DFT results

Within r²SCAN+U, Sr2CoGaO5 [Cmc21, no. 36] is found to have an avg. spin mag. moment per Co (own + induced) of 4 μ_B.

SrTaF6 [R-3m] was studied in r²SCAN, where its avg. spin mag. moment per Ta (own + induced) equals 1 μ_B.

Within r²SCAN+rVV10, Ir(HF2)F4 [C2/m, no. 12] is found to have an avg. spin mag. moment per Ir (own + induced) of 2 μ_B.

SrCr(PO4)2 [C2/m, no. 12] was studied in r²SCAN+U, where its avg. spin mag. moment per Cr (own + induced) equals 2 μ_B.